Calculated properties

Crystal; Space group; Case; Functional; Remark; Result
Y₂In₂Ga; No. 12; -; r2SCAN; -; "L* (CIELAB colour) 77; CIELAB a* 0.00; colour coordinate b* 3; colour coordinate C* (CIELAB) 3"
LuAu₂; No. 191; +3.6% uniaxial strain along [0001]; HSE06; -; lowest Γ-point phonon frequency excluding acoustic modes (imaginary reported as negative) 41.72 cm^-1
Sn₄As₃Se; No. 65; -; r2SCAN+rVV10; -; "average QTAIM atomic volume of Sn 22.0 Å^3; average QTAIM atomic volume of As 25.9 Å^3; average QTAIM atomic volume of Se 27.5 Å^3"
ZrFe₃Zn₉; No. 12; -; r2SCAN + SOC; -; spin-only magnetisation 0.16 T
Sn₅(BF₄)F₉; No. 14; Be incorporated on the B sublattice (BeB), in the growth that favours it most; r2SCAN+rVV10 with HSE06 band edges; -; formation energy E_f of the defect with charge -1 for a Fermi level at the top of the valence band 2.51 eV
NbWRuNi₅; No. 25; -3% biaxial strain in the (001) plane, other dimensions held; PBEsol; -; "mean density of states in a window of roughly ±0.2 eV centred on EF 1.155 states/eV per atom; strain-induced change in total energy 42.24 meV/atom; half-trace of the in-plane stress tensor (compression negative) -19.58 GPa"
CrSbO₂F₆; No. 2; 121Sb Mössbauer spectrum; r2SCAN+rVV10; -; "Sb Mössbauer isomer shift with respect to InSb 9.17 mm/s; Sb quadrupole interaction eQV_zz -2.76 mm/s; principal EFG component Vzz at the Sb site 6.31 ×10²¹ V/m²; asymmetry parameter η of the Sb EFG tensor 0.94"
C₄H₄I₂HgN₂; No. 15; -; LDA; -; directionally averaged hole effective mass (harmonic mean) 0.709 m₀
ordered Ba₀.₅Sr₀.₅Te₀.₅Se₀.₅; No. 160; -; r2SCAN+rVV10 and r2SCAN; signs depend on the cell's orientation; "piezo coefficient d15 0.9 pC/N; piezo coefficient d22 -0.7 pC/N; piezo coefficient d31 0.9 pC/N; piezo coefficient d33 -1.0 pC/N"
Na2ZnSi2O6; Fdd2; -; r2SCAN + SOC; -; "spin-splitting energy ΔE (VB) 16 meV; spin splitting ΔCB 0.00 meV"
NbW₃Mo₂; No. 74; -; r2SCAN; -; ΔHf -0.1 eV atom⁻¹
C15H12N4; P-1; -; r2SCAN+rVV10; -; "energy above the convex hull 247 meV/atom; E_coh per atom 5.19 eV atom⁻¹; mass density 1.39 g/cm³"